At the r2SCAN level, ScNi2Al3 intermetallic [No. 191] shows an optical reflectivity R at 450 nm of 40 %, an optical reflectivity R at 550 nm of 46 %, an optical reflectivity R at 633 nm of 45 % and an optical reflectivity R at 650 nm of 45 %.